DFT results

We ran DFT (r2SCAN) on a neutral Fe vacancy in FeB4 (Pnnm) (Fe-rich) and found that its defect formation energy is 1.3 eV. When Rb2TlAg2Br7 (I4/mmm) is calculated with r2SCAN+rVV10, the states at Fermi level with spin-orbit coupling is 0.18 per eV per atom. We ran DFT (r2SCAN) on Hf3Zr3FeGa2 (P-62m) and found that its electrons per atom (filled shells, Hf 5d) is 3.0, its band centre from the Fermi level (filled shells, Hf 5d) is -1.55 eV, its electrons per atom (filled shells, Zr 4d) is 3.1, its band centre from the Fermi level (filled shells, Zr 4d) is -1.67 eV, its electrons per atom (filled shells, Fe 3d) is 6.9 and its band centre from the Fermi level (filled shells, Fe 3d) is -2.00 eV. When Fe1 Sb1 Se1 (P2₁/c) is calculated with DFT (r2SCAN), the bulk over shear modulus is 1.25, the longitudinal sound speed is 5.54 km/s, the transverse sound speed is 3.44 km/s, the mean sound speed is 3.80 km/s, the Debye temperature is 431 K and the minimum lattice thermal conductivity is 1.0 W/(m K). We ran DFT (r2SCAN) on Be12 Pt1 (I4/mmm) and found that its plasma frequency is 4.21 eV, its rms Fermi velocity is 6.76 ×10⁵ m/s, its resistivity times mean free path is 19.7 ×10⁻¹⁶ Ω m², its lowest plasma frequency is 3.67 eV, its highest plasma frequency is 5.11 eV and its resistivity times mean free path along best axis is 13.4 ×10⁻¹⁶ Ω m². When P4/nmm AgLaOS(001) on P42/mnm MgF2(100) is calculated with r2SCAN+rVV10, the shortest distance across is 2.45 Å. When La1 Np1 O6 Sc1 (P-31c) is calculated with r2SCAN+U, the sizes of spin moments (with spin-orbit coupling, Np) is 0.97 μB and the net spin moment (with spin-orbit coupling) is 0.94 μB per formula unit. When Co1 Hf2 V3 (R-3m) (under uniaxial strain of +1% in the [11-20] direction) is calculated with SevenNet-0 (machine-learned potential), the lowest optical phonon at the zone centre (negative if imaginary) is 48.48 cm⁻¹. When Ni3 O5 V1 (Cm) is calculated with r2SCAN+U, the density is 5.67 g/cm³ and the energy above competing phases is 61 meV/atom. We ran PET-MAD-S 1.6 (machine-learned potential) on Ba4 F1 I1 N2 (R-3m) and found that its lowest optical phonon at the zone centre (negative if imaginary) is 30.23 cm⁻¹. When p-type carriers in Ba3 O7 Ti2 (Fmm2) is calculated with r2SCAN+SOC (remark: The holes are so heavy that they may hop rather than move in bands, which the calculation assumes), the Seebeck coefficient at 600 K (doping 1e+18 per cm³) is 841 μV/K, the Seebeck coefficient at 600 K (doping 1e+19 per cm³) is 643 μV/K, the Seebeck coefficient at 600 K (doping 1e+20 per cm³) is 445 μV/K and the Seebeck coefficient at 600 K (doping 1e+21 per cm³) is 246 μV/K. We ran DFT (r2SCAN) on Ge1 Ir1 Mg2 (P6₃/mmc) and found that its states at the Fermi level per eV per atom of its element (Ir 5d) is 0.34, its states at the Fermi level per eV per atom of its element (Ge 4s) is 0.036 and its states at the Fermi level per eV per atom of its element (Ge 4p) is 0.34. We ran r2SCAN+rVV10 on amorphous C57Si28O10H5 at 2.458 g/cm³ (remark: a learned potential made the glass) and found that its Cahill-Pohl minimum thermal conductivity at 300 K is 1.6 W/(m K), its Cahill-Pohl minimum thermal conductivity at high temperature is 2.3 W/(m K), its longitudinal speed of sound is 9.42 km/s and its transverse speed of sound is 5.50 km/s. When Ba1 Hf2 N4 Sr1 (R-3m) is calculated with DFT (r2SCAN), the energy of formation is -1.5 eV per atom. We ran the study of a defect (r2SCAN, against HSE06's band edges, with one trapped carrier's self-interaction removed) on a Bi-for-Ti substitution in layered perovskite Sr₂TiO₄ and found that its defect's formation energy in mid-gap, under the growth that favours it is 0.98 eV and its defect's formation energy in mid-gap on its cheapest site, under the growth that favours it is 0.98 eV. We ran DFT (r2SCAN) on Pt3 Ru1 Sc4 (P4/mmm) and found that its volume is 17 Å³ per atom. When LaNiO2(O2) (P-1) is calculated with r2SCAN+U, the largest spin moment within a sphere is 0.92 μB. We ran DFT (r2SCAN) on ordered Cs₀.₅Rb₀.₅Bi (P2₁) and found that its energy of formation is -0.5 eV per atom. We ran r2SCAN+rVV10 on Cs5OCl2F (Cmc21) and found that its field gradient Vzz (O) is -1.22 ×10²¹ V/m², its field gradient's asymmetry (O) is 0.23, its quadrupole coupling size (O) is 0.756 MHz, its highest NQR line (O) is 0.225 MHz, its field gradient Vzz (F) is 0.76 ×10²¹ V/m² and its field gradient's asymmetry (F) is 0.05. We ran DFT-PBEsol on In3 Se1 (R-3m) and found that its density of states within about 0.2 eV of the Fermi level is 0.362 states/eV per atom, its mean Fermi velocity is 9.434 10⁵ m/s, its Drude plasma energy (mean over directions) is 6.045 eV, its Drude plasma energy (in the basal plane) is 5.954 eV, its Drude plasma energy (along c) is 6.225 eV and its resistivity times mean free path, ρλ (mean over directions) is 13.99 10⁻¹⁶ Ω m². We ran DFT (r2SCAN) on Pa2 Pb1 Pd2 S6 (P-1) and found that its electron density of states mass is 5.1 m_e, its effective density of conduction states at 300 K is 2.9e+20 per cm³, its distance to the next conduction band is 0.08 eV, its hole mass is 1.1 m_e, its hole density of states mass is 2.9 m_e and its effective density of valence states at 300 K is 1.3e+20 per cm³. We ran DFT (r2SCAN) on Ir1 Ni1 Sc2 (P4/mmm) and found that its nearest neighbours (Sc–Ir) is 2.76 Å and its nearest neighbours (Sc–Ni) is 2.76 Å. When C₁₈H₂₂CoN₄O₁₆ (P-1) is calculated with r2SCAN+rVV10 shifted to the HSE06 gap, the calculated onset above band gap is 0.08 eV, the onset of direct absorption at 10 per μm is 5.48 eV, the direct absorption at 589 nm is 0.00 per μm and the efficiency of an ideal solar cell 0.5 μm thick by direct absorption is 5.1 %. When Mn substituting for Ni in Ni2Zn3Ge (Fd-3m) (1 in 8) is calculated with DFT (r2SCAN), the substitution energy is 0.8 eV. We ran DFT (r2SCAN) on Cu1 Sn1 Ti1 Zn1 (Pmmm) and found that its absorption of a small sphere in water (400 to 700 nm) is 13 μm²/μm³ and its absorption of a small sphere in water (700 to 1350 nm) is 6.3 μm²/μm³. We ran r2SCAN+rVV10 on a WS₂/Sb₂Te₂Se van der Waals heterostructure and found that its binding energy is 15.86 meV/Å², its spacing is 3.539 Å and its interface dipole is 0.036 eV. We ran r2SCAN with HSE06 band edges on an O-for-Br substitution in Br3 Cu3 P4 S3 (Pnma) (Wyckoff 8d, x = 0.2, y = 0.05, z = 0.84) and found that its zero phonon line (electron capture at charge 0) is 1.44 eV, its relaxation energy (electron capture at charge 0) is 0.30 eV, its mean phonon energy (electron capture at charge 0) is 25 meV, its classical barrier to nonradiative capture (electron capture at charge 0) is 1.07 eV, its emission peak if radiative (electron capture at charge 0) is 1.14 eV and its emission width at 300 K (electron capture at charge 0) is 0.30 eV. We ran hybrid DFT (HSE06) on C₉H₁₂O₃S (P2₁) and found that its calculated band gap is 4.7 eV. When Al3 Co4 Ni3 (P3m1) is calculated with PBEsol+DMFT, the largest lasting moment of a d shell in the paramagnet is 0.952 μB, the largest instantaneous moment of a d shell is 1.684 μB and the mass enhancement of the quasiparticles is 2.049. When W on Hf's site next to a vacancy of O in monoclinic HfO2 (P21/c) is calculated with hybrid DFT (HSE06) (remark: some electrons of W_Hf–v_O(-3) may be the host's own), the net spin moment (charge -3) is 1 μB. When an interstitial Ti atom in N2 O1 Si2 (Cmc2₁) is calculated with DD-RSH-CAM, the transition level above valence band (0/-1) is 6.38 eV and the transition level below conduction band (0/-1) is 1.75 eV. When Bi1 Cu1 O2 (Immm) is calculated with DFT (r2SCAN), the gap slope with pressure is -21.1 meV/GPa, the calculated gap slope with log volume is 1.56 eV, the calculated least direct gap slope with log volume is 1.53 eV and the hydrostatic bulk modulus is 73.8 GPa.